Simulation summary

monoclinic CdZnO₂ (#8) was studied in r²SCAN, where its b-axis hole effective mass equals 0.59 m₀, its hole effective mass at 4° from the a axis equals 4.0 m₀ and its hole effective mass at 4 degrees from the direction perpendicular to the ab plane equals 10 m₀.

Within r2SCAN+U, Ca2InMoO6 (C2/m) is found to have a b-axis hole effective mass of 5.1 m₀ and a hole effective mass along a direction 14° from [10−1] of 17 m₀.

Within r2SCAN+rVV10, Cs3K2AuBi2 (R-3m) is found to have an ab-plane hole mass of 1.9 m₀ and a c-axis hole mass mh,c of 0.75 m₀.

InPa(BO3)2 (C2/c) was studied in r²SCAN, where its hole effective mass along a direction 4° from [10−1] equals 1.6 m₀, its b-axis hole effective mass equals 1.7 m₀ and its hole effective mass along a direction 8° from [101] equals 3.2 m₀.

Within r2SCAN+rVV10, orthorhombic K₂NiAs₂ (#63) is found to have a c-axis hole mass mh,c of 0.50 m₀.

Ba3Ca3As4P2 (P-62m) was studied in r2SCAN+rVV10, where its ab-plane hole mass equals 0.96 m₀ and its c-axis hole mass mh,c equals 0.48 m₀.

hexagonal CmHSe (#187) was studied in r²SCAN, where its ab-plane hole mass equals 0.29 m₀ and its c-axis hole mass mh,c equals 1.8 m₀.

Within r2SCAN+rVV10, monoclinic CaB₂N₂H₁₀ (#5) is found to have a hole effective mass at 18° from the a axis of 1.0 m₀, a hole effective mass at 18 degrees from the direction perpendicular to the ab plane of 4.2 m₀ and a b-axis hole effective mass of 4.5 m₀.

tetragonal NaAg₂EuF₈ (#97) was studied in r²SCAN, where its ab-plane hole mass equals 25 m₀ and its c-axis hole mass mh,c equals 5.3 m₀.

Within r2SCAN+rVV10, C2H3KN4O4 (P21/c) is found to have a b-axis hole effective mass of 3.5 m₀, an effective hole mass along a direction tilted 2° from the c axis of 7.4 m₀ and a hole effective mass at 2° from the normal to the bc plane of 29 m₀.

Within r2SCAN+rVV10, La2Mn2Se5 (Ima2) is found to have a c-axis hole mass mh,c of 0.23 m₀ and a b-axis hole effective mass of 0.75 m₀.

C2H8ClNS (P21/c) was studied in r2SCAN+rVV10, where its c-axis hole mass mh,c equals 4.3 m₀ and its b-axis hole effective mass equals 24 m₀.

orthorhombic KCuS (#62) was studied in r2SCAN+rVV10, where its b-axis hole effective mass equals 0.34 m₀.

Within r2SCAN+rVV10, Na2BaPbBr6 (R3) is found to have an ab-plane hole mass of 3.2 m₀ and a c-axis hole mass mh,c of 3.3 m₀.

Li2Ag2TiS4 (I-42m) was studied in r²SCAN, where its ab-plane hole mass equals 0.62 m₀.

orthorhombic Fr₂TlCoF₆ (#71) was studied in r2SCAN+U, where its c-axis hole mass mh,c equals 0.80 m₀, its b-axis hole effective mass equals 1.2 m₀ and its hole effective mass along a equals 1.3 m₀.